Calculated properties

ScGeSbO₆ in P312 by r2SCAN meta-GGA -> volume of the unit cell 99.81 Å³, number of formula units Z 1